Within r2SCAN, Mn₂CaSi₂ (I4/mmm) is found to have a ħω_p (intraband, unscreened) of 1.78 eV, a lowest plasmon frequency of 15.81 eV, an absorptance averaged over the solar spectrum in the opaque limit of 54 %, a visible light transmission (VLT) through a 10 nm film of 21 %, a spectral extent of optical hyperbolicity of 0.00 eV and a mean interband ε″ (800–2500 nm) of 11.
Within r2SCAN, GaZn₂RhBa (P4/mmm) is found to have a ħω_p (intraband, unscreened) of 3.00 eV, a smallest principal value of unscreened ħω_p of 2.82 eV, a lowest plasmon frequency of 11.99 eV, an absorptance averaged over the solar spectrum in the opaque limit of 58 %, a visible light transmission (VLT) through a 10 nm film of 28 % and a spectral extent of optical hyperbolicity of 0.00 eV.
Within r2SCAN, ZnFe (Pmma) is found to have a ħω_p (intraband, unscreened) of 3.85 eV, a smallest principal value of unscreened ħω_p of 3.30 eV, a lowest plasmon frequency of 14.06 eV, an absorptance averaged over the solar spectrum in the opaque limit of 42 %, a visible light transmission (VLT) through a 10 nm film of 20 % and a spectral extent of optical hyperbolicity of 0.00 eV.
Within r2SCAN, Hf3Au4Ge2 (P-62m) is found to have a ħω_p (intraband, unscreened) of 2.62 eV, a smallest principal value of unscreened ħω_p of 2.29 eV, a lowest plasmon frequency of 13.23 eV, an absorptance averaged over the solar spectrum in the opaque limit of 50 %, a visible light transmission (VLT) through a 10 nm film of 23 % and a spectral extent of optical hyperbolicity of 0.00 eV.
Within r2SCAN, MnMoWTi (F4̄3m) is found to have a ħω_p (intraband, unscreened) of 5.22 eV, a lowest plasmon frequency of 10.80 eV, an absorptance averaged over the solar spectrum in the opaque limit of 39 %, a visible light transmission (VLT) through a 10 nm film of 13 % and a mean interband ε″ (800–2500 nm) of 40.
CuCaBaSb₂ (Cmc2₁) was studied in r2SCAN+rVV10, where its ħω_p (intraband, unscreened) equals 2.42 eV, its smallest principal value of unscreened ħω_p equals 1.61 eV, its lowest plasmon frequency equals 1.28 eV, its width of the transparency window above the plasmon equals 0.00 eV, its absorptance averaged over the solar spectrum in the opaque limit equals 65 % and its visible light transmission (VLT) through a 10 nm film equals 49 %.
SnIr₂Ca₂ (Immm) was studied in r2SCAN, where its ħω_p (intraband, unscreened) equals 3.86 eV, its smallest principal value of unscreened ħω_p equals 2.84 eV, its lowest plasmon frequency equals 11.59 eV, its −ε_1/ε_2 at 633 nm equals 0.01, its absorptance averaged over the solar spectrum in the opaque limit equals 53 % and its visible light transmission (VLT) through a 10 nm film equals 36 %.
Sc6Pt5Zn (Immm) was studied in r2SCAN, where its ħω_p (intraband, unscreened) equals 4.57 eV, its smallest principal value of unscreened ħω_p equals 3.70 eV, its lowest plasmon frequency equals 12.43 eV, its −ε_1/ε_2 at 633 nm equals 0.85, its absorptance averaged over the solar spectrum in the opaque limit equals 37 % and its visible light transmission (VLT) through a 10 nm film equals 54 %.